DFT results

tetragonal Ge2O6Sn (space group P42/mnm) / PBEsol / volume of the conventional unit cell (18 atoms): 185.6 Å³
trigonal AlGa2N2P (space group P3m1) / r2SCAN / volume of the conventional unit cell: 83.92 Å³ / number of formula units Z: 1
GaAl3As2Sb2 (space group P3m1) / LDA / volume of the conventional unit cell (8 atoms): 202.2 Å³
Co2Te2BrCl (space group Pmm2) / r2SCAN+rVV10 / volume of the conventional unit cell: 133.6 Å³ / number of atoms in the cell: 6 / volume per atom: 22.26 Å³
VMoIr2 (space group P4/mmm) / r2SCAN / volume of the conventional unit cell (4 atoms): 56.84 Å³
tetragonal AgPd3 (space group I4/mmm) / r2SCAN / volume of the conventional unit cell: 123.7 Å³ / number of formula units Z: 2
BaSrPbRuO6 (space group F-43m) / OFR2 (remark: not the ground state) / volume of the conventional unit cell (40 atoms): 580.4 Å³
monoclinic AgHg2InSSe3 (space group Cm) / PBEsol / volume of the conventional unit cell (Z = 2): 433.9 Å³
trigonal LiNaTe2Zn (space group P3m1) / r2SCAN / volume of the conventional unit cell: 131.1 Å³ / number of atoms in the cell: 5
Ta2MoTe3S3 (space group Cm) / r2SCAN+D3(BJ) / volume of the conventional unit cell: 410.4 Å³ / number of formula units Z: 2
cubic distrontium silicide / r2SCAN / volume of the conventional unit cell (12 atoms): 444.0 Å³
monoclinic ClI2Nb (space group C2/m) / r2SCAN+D4 / volume of the conventional unit cell: 507.4 Å³ / number of formula units Z: 4 / volume per atom: 31.71 Å³
A-site-ordered perovskite Cu3O12Sn4Sr / r2SCAN+U / volume of the conventional unit cell: 456.0 Å³ / number of formula units Z: 2
tetragonal Cu3Mn (space group P4/mmm) / r2SCAN / volume of the conventional unit cell (Z = 1): 48.80 Å³
wurtzite aluminum antimonide / PBEsol / volume of the conventional unit cell: 116.5 Å³ / number of atoms in the cell: 4 / volume per atom: 29.12 Å³
monoclinic As2GaIn5P4 (space group C2) / GAM / volume of the conventional unit cell (24 atoms): 641.2 Å³
Ag3Sn (space group Imm2) / r2SCAN / volume of the conventional unit cell: 152.1 Å³ / number of atoms in the cell: 8 / volume per atom: 19.01 Å³
SrLaAl4 (space group F-43m) / r2SCAN / volume of the conventional unit cell: 548.2 Å³ / number of formula units Z: 4
monoclinic C2CoK2O6 (space group C2/m) / r2SCAN+rVV10 / volume of the conventional unit cell (Z = 2): 257.8 Å³
orthorhombic hafnia (space group Pbcn) / PET-OMAD-S (machine-learned potential) / volume of the conventional unit cell: 144.3 Å³ / number of formula units Z: 4
orthorhombic Al4AuCo2 (space group Imm2) / PBEsol / volume of the conventional unit cell: 188.9 Å³ / number of formula units Z: 2 / volume per atom: 13.49 Å³
Al5N2AsSb2 (space group R3m) / HSE06 / volume of the conventional unit cell (hexagonal axes, Z = 3): 547.8 Å³
orthorhombic Cl4Cu2KLi (space group I222) / SevenNet-l3i5+D3(BJ) (machine-learned potential) / volume of the conventional unit cell: 356.0 Å³ / number of formula units Z: 2
orthorhombic AuCsTe (space group Pnma) / HSEsol / volume of the conventional unit cell: 483.5 Å³ / number of atoms in the cell: 12 / volume per atom: 40.29 Å³